{"compound": "ErMn6Ge6", "space_group": "P6/mmm", "method": "Meep, on r2SCAN", "contrast of the mask's dense lines [%]": 92.8, "mask's difference in best focus between two pitches [nm]": 7.9}